Computed values

compound & space group & functional & molar heat capacity at constant volume at 50 K [J/(mol K)] & molar heat capacity at constant volume at 100 K [J/(mol K)] & molar heat capacity at constant volume at 200 K [J/(mol K)] & molar heat capacity at constant volume at 298 K [J/(mol K)] & molar heat capacity at constant volume at 600 K [J/(mol K)] & molar heat capacity at constant volume at 1000 K [J/(mol K)] & experiment \\
\hline
neodymium selenide NdSe₂ & P2₁/c, No. 14 & r2SCAN+rVV10 & 29.7 & 56.1 & 69.3 & 72.3 & 74.1 & 74.7 & - \\
Pr-Au-Bi compound Pr₃Au₃Bi₄ & I-43d, No. 220 & r2SCAN+rVV10 & 150 & 216 & 240 & 245 & 248 & 249 & - \\
calcium palladium platinum oxide CaPdPt₂O₆ & Cmmm, No. 65 & DFT (r2SCAN) & 23 & 67 & 139 & 183 & 229 & 242 & - \\
La₃AgGeS₇ & P6₃, No. 173 & DFT (r2SCAN) & 83 & 175 & 252 & 276 & 293 & 298 & - \\
AgCr(SO₄)₂ & C2/m, No. 12 & r2SCAN+U & 43 & 90 & 154 & 194 & 257 & 282 & - \\
CrO(PO4) & Pnma & r2SCAN+U & 16.1 & 42.7 & 84.7 & 111.3 & 149.8 & 164.5 & - \\
cesium nickel fluoride Cs₃NiF₇ & P4/mbm, No. 127 & r2SCAN+U & 98 & 153 & 210 & 236 & 263 & 271 & - \\
Sr₂(NO₃)(OH)₃ & P-62m, No. 189 & DFT (r2SCAN) & 46 & 102 & 163 & 197 & 244 & 264 & - \\
zircon-type HoVO₄ & - & DFT (r2SCAN) & 18.6 & 51.0 & 90.6 & 111.0 & 135.6 & 144.0 & - \\
tetragonal Ba₂YTaO₆ & - & DFT (r2SCAN) & 54 & 114 & 178 & 208 & 237 & 245 & - \\
Zn₂GeSiN₄ & I-42m, No. 121 & DFT (r2SCAN) & 14.4 & 47.2 & 97.6 & 132.8 & 176.8 & 191.2 & - \\
rutile IrO₂ & - & DFT (r2SCAN) & 5.1 & 18.0 & 38.1 & 51.3 & 66.9 & 71.7 & heat capacity = 57.3 J/(mol K) (298 K) \\